First-principles data

C₁₇H₅₀Br in P1, wavelength: 633, thickness: 10 | r2SCAN | CIELAB red–green component: 20 | color coordinate b*: 45 | chroma C*: 49 | flat-surface solar absorptance: 76 % | daylight transmittance at a film thickness of 10 nm: 99 % | width of the hyperbolic energy window: 1.86 eV
Ba₂LaNbO₆ (001) surface in C2/m, terminated by half a plane of La, with O beneath | r2SCAN | outward relaxation of surface La atoms relative to the slab center: -0.17 Å
barium bismuth oxyborate (BaBiBO₄) in P2₁/m | r2SCAN | E(VB) − E(VB−1): 0.23 eV
TmOI(001) (P4/nmm) on a TaON(111) (P2₁/c) substrate | r2SCAN+rVV10 | W_sep: 0.308 J/m² | shortest interatomic distance across the interface: 3.24 Å | interfacial dipole: -0.442 eV
YSbCu₂Te₄ in P2/m | r2SCAN | mean atomic volume: 28.6 Å^3/atom
AuAlTe₂ in Ibam | r2SCAN+rVV10 | Au–Te nearest-neighbor distance: 2.60 Å | Al–Te nearest-neighbor distance: 2.65 Å
Au₂TaAl in P4mm | r2SCAN | calculated energy band gap: 0.00 eV
diamond-cubic germanium in Fd3̄m, interstitial helium (Heᵢ) diffusion, neutral charge state | r2SCAN | migration barrier in all three dimensions: 0.62 eV
RbO(011) (Immm)/MgMoN₂(0001) (P6₃/mmc) junction | r2SCAN+rVV10 with HSE06 band edges | band offset VBM(film) − VBM(substrate): -2.79 eV | band offset CBM(film) − CBM(substrate): -0.57 eV
KBC in P6̄m2 | PBEsol+D3(BJ) | formation energy: 0.11 eV atom⁻¹
TaNb₂Si₆ in C222 | r2SCAN | magnitude of CQ(Nb): 19.7 MHz | frequency of the uppermost Nb NQR line: 3.01 MHz
VRuIrZn in F4̄3m | r2SCAN | density of states at the Fermi level: 0.14 per eV per atom